Calculated properties

## RuTeSe (No. 198)
r2SCAN meta-GGA results
cell volume (Z = 4): 240.0 Å³

## layered LiMoO₂ (No. 166)
PET-MAD-S 1.6 (machine-learned potential) results
volume of the conventional unit cell (hexagonal axes, Z = 3): 107.0 Å³
volume per atom: 8.916 Å³

## Fe-Ni-Rh compound Fe₂NiRh (No. 139)
r2SCAN meta-GGA results
volume of the unit cell (Z = 2): 99.68 Å³

## Tb2Cr17B2 (C2/m)
DFT (PBE) results
unit cell volume (42 atoms): 548.5 Å³

## lithium copper indium selenide LiCuIn₂Se₄ (No. 82)
DFT (PBE) results
conventional cell volume (16 atoms): 418.2 Å³

## InAsO₃ (No. 160)
SCAN results
volume of the unit cell (hexagonal axes): 232.4 Å³
number of atoms in the cell: 15

## platinum zirconium selenide Pt₂ZrSe₄ (No. 88)
r2SCAN+rVV10 results
cell volume V (Z = 4): 577.6 Å³

## platinum boride Pt₂B (No. 58)
r2SCAN meta-GGA results
cell volume V: 78.54 Å³
number of atoms in the cell: 6
volume per atom: 13.09 Å³